Computed values

crystal, space group, system, functional, remark, result
Cu2SnSe2S, Cmc21, at 300 K, r²SCAN, -, frequency below which heat is carried in 100 nm grains (50%) 40 cm-1; frequency below which heat is carried in 100 nm grains (90%) 85 cm-1
SnSe2O6, P21/c, -, r²SCAN, -, calculated band gap 4.00 eV
praseodymium oxybromide, P4/nmm, "chlorine substituting for oxygen, in the growth environment that most promotes this defect", r2SCAN+rVV10 with HSE06 band edges, further charges may be stable, formation energy with Fermi level in mid gap 0.17 eV
C18H17IO3, P21, -, r2SCAN+rVV10 shifted to the HSE06 gap, -, refractive index at long wavelengths 1.79; electronic permittivity 3.22; refractive index at 589 nm 1.85; birefringence at long wavelengths 0.245; birefringence at 589 nm 0.282; Abbe number 20
YPd6O8, Fm-3m, -, r²SCAN, -, interband ε2 (0.5 eV) 3.0; interband ε2 (0.75 eV) 1.9; interband ε2 (1 eV) 1.5; interband ε2 (1.25 eV) 0.84; interband ε2 (1.5 eV) 0.63; interband ε2 (2 eV) 5.7
"ZnTe (100) (F-43m) covered by CdZnTe2 (001) (P-4m2) [zincblende (100)], fit 2", -, -, HSE, not checked against measurements, valence offset (film less substrate) -0.03 eV; conduction offset (film less substrate) -0.53 eV
Ce3Au3Bi4, I-43d, -, r2SCAN+rVV10, -, distance to the next valence band of its spin 0.00 eV
Ca3GeN3, R-3, -, r²SCAN, -, highest mode slope 7.8 cm-1/GPa; highest mode Gruneisen parameter 0.98; least Gruneisen parameter of modes from 50 cm-1 0.27; bulk modulus 82 GPa
hafnium silicate, -, "H_{i} migration, zircon-type, charge state -1", HSE, this method missed its lab check, migration barrier (in all three dimensions) 0.45 eV
Pu2Ti2O7, C2/m, -, r²SCAN, -, mean electron mass 6.60 electron masses
FeUI6, C2/m, -, r2SCAN+U+rVV10, -, largest spin moment within a sphere 3.65 μB
Ta2Nb3Ru2, C2/m, -, r²SCAN, -, states at the Fermi level per eV per atom of its element (Ta 5d) 0.36; states at the Fermi level per eV per atom of its element (Nb 4d) 0.52; states at the Fermi level per eV per atom of its element (Ru 4d) 0.37
Ba3In2P4, C2/c, -, GGA-PBEsol, doubtful, mean electronic relative permittivity 10.09; long-wavelength refractive index (mean over directions) 3.177
Tm3BO6, Cmc21, (221) surface, r²SCAN, -, surface energy 1.17 J/m²
plumboselite (Pb3O2(SeO3)), -, -, r2SCAN+rVV10, -, field gradient Vzz (Se) -33.9 ×10²¹ V/m²; field gradient's asymmetry (Se) 0.09
Sr2InTaO6, P21/c, "Ni on Ta's site, in the growth that favours it most", r2SCAN with HSE06 band edges, -, formation energy with Fermi level at valence band top (charge -4) 15.43 eV
Zr2CuAsP, P3m1, P = 7.5 GPa, PET-OMAD-S (machine-learned potential), -, volume 16.0 Å³ per atom
MgZnO2, P3m1, -, B3LYP, -, "electronic permittivity 3.18; lowest optical vibration at Γ 141 cm⁻¹; highest vibration at Γ, with the longitudinal shift 659 cm⁻¹"
CaCuP, P63/mmc, "P vacancy, in the growth that favours it most", r2SCAN with HSE06 band edges, further charges may be stable, formation energy with Fermi level in mid gap 2.04 eV
FeCoNi3, Cmcm, -, r2SCAN with spin–orbit coupling, -, "orbital moments (spins along c, Co) 0.071 μB; orbital moments (spins along a, Co) 0.071 μB"
Sc5Ge2Te2, Cmce, (100) surface, r2SCAN+rVV10, -, surface energy 0.61 J/m²
BaSrMnS3, Pnma, -, r2SCAN+rVV10 shifted to the HSE06 gap, -, onset of direct absorption at 1 per μm 3.36 eV; calculated onset above band gap 0.42 eV; onset of direct absorption at 10 per μm 3.77 eV; direct absorption at 589 nm 0.00 per μm; efficiency of an ideal solar cell 0.5 μm thick by direct absorption 1.9 %
AlSI, P21/c, -, diffusion Monte Carlo on cohesion (with LDA's fixed nodes), -, cohesive energy by diffusion Monte Carlo 3.67 eV per atom
YRh3Ga2, P6/mmm, -, GGA-PBEsol, -, "resistivity times mean free path, ρλ (along c) 6.606 10⁻¹⁶ Ω m²; Poisson's ratio (Hill average) 0.279; longitudinal speed of sound in a polycrystal 5.588 km/s; transverse speed of sound in a polycrystal 3.093 km/s; elastic Debye temperature 402.5 K"
α-lithium metaborate, -, -, r²SCAN, -, bulk modulus 62 GPa
Zn2GaAl3O8, Cm, -, r²SCAN, -, density 4.886 g/cm³; mean distance to the nearest neighbour 1.897 Å; lattice constant a 17.08 Å; lattice constant b 3.072 Å; lattice constant c 5.332 Å; β of the conventional cell 95.92 °
amorphous SiO2, -, "P on Si's site, mean over sites, Fermi level at the valence band's top, against black P and Si", r²SCAN, the same calculation in HSE06 failed its lab check; a learned potential made the glass, formation energy (charge +1) -0.01 eV; formation energy (charge 0) 4.83 eV; formation energy (charge -1) 9.06 eV
CsNaU2O7, P4/mmm, -, r²SCAN, -, "electrons per atom (filled shells, O 2p) 4.6; band centre from the valence band top (filled shells, O 2p) -2.32 eV"
LaPdSn3, Pmn21, -, r²SCAN, -, colour CIELAB (L*) 82; colour CIELAB (a*) 1; colour CIELAB (b*) 1; colour CIELAB (C*) 1
Sr3B2S6, C2/c, -, r²SCAN, -, mean longitudinal polar phonon 29 meV
Pd2Cu3Au3, P2/m, -, vdW-DF-cx, -, density of states within about 0.2 eV of the Fermi level 0.423 states/eV per atom
beta-silicon nitride, -, defect pair of titanium substituting for silicon and phosphorus substituting for silicon, HSE, -, transition level above valence band (+1/0) 2.84 eV; transition level below conduction band (+1/0) 2.93 eV; transition level above valence band (0/-2) 4.39 eV; transition level below conduction band (0/-2) 1.39 eV